Q: What does a thermal average over PBEsol's bands (fitted to HSE06's, with spin-orbit coupling) give for YTlS2 [#166] (carriers: electrons)?
A: The electrons' conductivity mass on HSE06's bands is 0.939 mₑ.